1. Cu₂KNaTe₂ (P3̄m1, no. 164): MACE-MPA-0 (machine-learned potential) volume of the unit cell 164.7 Å³, number of atoms in the cell 6, volume per atom 27.45 Å³
2. Ga₂Ge₂Y (I4/mmm, no. 139): r²SCAN+D3(BJ)-ATM volume of the unit cell (Z = 2) 200.3 Å³
3. H₃IO (R3m, no. 160): r²SCAN+rVV10 (remark: doubtful: it relaxed to a cell whose proportions differ from the given one's by over 8%) volume of the unit cell (hexagonal axes) 235.8 Å³, number of atoms in the cell 15
4. Na₂NbO₆Ta (R3, no. 146): r²SCAN+rVV10 volume of the unit cell (hexagonal axes) 378.3 Å³, number of atoms in the cell 30